When Ni3InAs (space group Pbcm, no. 57) is calculated with r2SCAN, the CIELAB lightness L* is 75, the color coordinate a* is 3, the CIELAB b* is 6 and the chroma (C*ab) is 7. When Sr2CuO2Br2 (space group I4/mmm) is calculated with r2SCAN+rVV10, the isochoric specific heat capacity (298 K) is 0.368 kJ/(kg K). We ran r2SCAN+rVV10 on NaGeP (space group R3m, no. 160) and found that its distance between the nearest germanium and phosphorus atoms is 2.40 angstrom and its distance between the nearest sodium and phosphorus atoms is 2.99 angstrom. We ran r2SCAN + spin-orbit coupling on orthorhombic germanium monoselenide (remark: The undoped crystal's own electrons and holes change the coefficient by 10 μV/K or more up to 10¹⁸ per cm³ at 900 K, and the second set's often at heavier doping and lower temperature too. Those values hang on the gap, and on giving electrons and holes the same relaxation time. r2SCAN usually makes a gap too narrow. HSE06 gives these bands a gap of 1.34 eV) and found that its intrinsic σ/τ at 600 K is 0.00045 ×10¹⁸ per Ω m s and its intrinsic σ/τ at 900 K is 0.026 ×10¹⁸ per Ω m s. We ran r2SCAN on Yb2Pd2In (space group P4/mbm) and found that its shear elastic modulus is 30.8 GPa, its Young's modulus of elasticity is 81.6 GPa, its Poisson's coefficient ν is 0.32, its density is 10.3 g/cm³, its modulus of hydrostatic compression is 76.6 GPa and its elastic anisotropy index Aᵁ is 0.57. When Rb3K2US6 (space group C2/m, no. 12) is calculated with r2SCAN+rVV10, the distance between the nearest uranium and sulfur atoms is 2.56 angstrom, the distance between the nearest potassium and sulfur atoms is 3.16 angstrom and the distance between the nearest rubidium and sulfur atoms is 3.22 angstrom. When Hf3TiN4 (space group R-3m, no. 166) is calculated with r2SCAN+DMFT at 600 K with no U on the anions, paramagnetic, the energy of the lowest-lying plasmon mode within DMFT (polarisation-averaged or polarised along the best-conducting direction) is 3.38 eV. When KLiFeCl5 (space group C2/c, no. 15) is calculated with r2SCAN+U+rVV10, the energy separation to the next valence band of the same spin is 0.00 eV. When electrons in the conduction band of silver(I) dichromate (space group P-1, no. 2) is calculated with r2SCAN + spin-orbit coupling (remark: The undoped crystal's own electrons and holes change the coefficient by 10 μV/K or more up to 10¹⁸ per cm³ at 900 K, and the second set's often at heavier doping and lower temperature too. Those values hang on the gap, and on giving electrons and holes the same relaxation time. r2SCAN usually makes a gap too narrow. HSE06 gives these bands a gap of 2.42 eV; The electrons are so heavy that they may hop rather than move in bands, which the calculation assumes), the thermopower at 600 K for a doping level of 1e+18 cm⁻³ is -790 μV/K, the thermopower at 600 K for a doping level of 1e+19 cm⁻³ is -592 μV/K, the thermopower at 600 K for a doping level of 1e+20 cm⁻³ is -393 μV/K and the thermopower at 600 K for a doping level of 1e+21 cm⁻³ is -194 μV/K. We ran r2SCAN+rVV10 on Mn2SBr2 (space group I-4m2, no. 119) and found that its max. atomic moment is 4.18 Bohr magnetons, its magnetization is 0.00 T and its energy change from FM to the most stable non-FM ordering is -133.4 meV per magnetic atom. We ran r2SCAN on MnIr2 (space group Immm, no. 71) and found that its magnetization M is 0.00 μB/atom. When SrHgGa2Cl8 (space group R-3, no. 148) is calculated with r2SCAN+rVV10, the heat of formation is -1.62 eV per atom.